Computed values

A dilute Ga solute in hafnium silicide Hf2Si (I4/mcm) was studied in r²SCAN (remark: it replaces Si; with a chemical potential of -2.37 eV for the replaced atom), where its heat of solution from its element equals -1.44 eV.

Within r²SCAN+U, the barium chromium titanium oxide Ba2Cr2Ti4O13 (C2/m) is found to have an elastic constant (C11) of 172 GPa, an elastic constant (C12) of 98.4 GPa, an elastic constant (C13) of 86.8 GPa, an elastic constant (C22) of 328 GPa, an elastic constant (C23) of 97.5 GPa and an elastic constant (C33) of 264 GPa.

Within r²SCAN, Ni3SeTe (P2_1/m) is found to have a states at the Fermi level of 0.60 per eV per atom.

A (001) slab of strontium zinc germanide SrZn4Ge3 (P4/mmm) (terminated by half a plane of Sr, with Ge beneath) was studied in r²SCAN, where its surface energy equals 0.82 J/m2.

Within r²SCAN shifted to the HSE06 gap, Bi3HfNbO9 (P21) is found to have a refractive index at 589 nm (perpendicular to the ab plane) of 2.34, a refractive index at 589 nm (along b) of 2.36 and a refractive index at 589 nm (along a) of 2.38.

K3PmAc2S6 (C2/m) was studied in r²SCAN+rVV10, where its electron mass (along b) equals 0.51 m_e, its electron mass (at 5° from the normal to the ab plane) equals 0.61 m_e and its electron mass (at 5° from a) equals 0.76 m_e.

the magnesium tin selenide Mg3SnSe4 (Cmmm) was studied in PBEsol, where its elastic Debye temperature equals 321.4 K.

Within r²SCAN, Ca2GePd3Si4 (P-4m2) is found to have an electrons per atom (filled shells, Pd 4d) of 9.3, a band centre from the Fermi level (filled shells, Pd 4d) of -4.19 eV, an electrons per atom (filled shells, Ge 4s) of 1.4, a band centre from the Fermi level (filled shells, Ge 4s) of -9.24 eV, an electrons per atom (filled shells, Ge 4p) of 2.9 and a band centre from the Fermi level (filled shells, Ge 4p) of -4.65 eV.

OP2Zr6 (C2/m) was studied in r²SCAN, where its states at the Fermi level per eV per atom of its element (Zr 4d) equals 0.70, its states at the Fermi level per eV per atom of its element (P 3p) equals 0.057 and its states at the Fermi level per eV per atom of its element (O 2p) equals 0.052.

ScRh6Ge4 (P-6m2) was studied in r²SCAN, where its electrons per atom (filled shells, Sc 3d) equals 1.7, its band centre from the Fermi level (filled shells, Sc 3d) equals -2.32 eV, its electrons per atom (filled shells, Rh 4d) equals 8.4, its band centre from the Fermi level (filled shells, Rh 4d) equals -2.71 eV, its electrons per atom (filled shells, Ge 4s) equals 1.4 and its band centre from the Fermi level (filled shells, Ge 4s) equals -9.52 eV.

the erbium sulfide ErS2 (P4/nmm) was studied in r²SCAN, where its reflectance (450 nm) equals 14 %, its reflectance (550 nm) equals 47 %, its reflectance (633 nm) equals 62 % and its reflectance (650 nm) equals 63 %.

P on Si's site in K4Na2Si6O15 (C2/c) (site 8f at 0.07 0.25 0.89, in the growth that favours it most) was studied in r²SCAN with HSE06 band edges, where its formation energy with Fermi level in mid gap equals 0.54 eV.

the hafnium zirconium osmium silicide HfZr3Os3Si2 (P-62m) was studied in r²SCAN, where its magnetic moment equals 0.00 μB/atom.

the Ti-Nb-In compound Ti3NbIn2 (P-3m1) was studied in r²SCAN, where its states at the Fermi level equals 0.70 per eV per atom.

the lanthanum hafnium carbide LaHfC (Pmmn) was studied in PBEsol, where its volume equals 20.9 Å³/atom.

C2H8AgClN2O4 (P2_1/c) was studied in r²SCAN+rVV10, where its electron effective mass equals 1.60 m_e.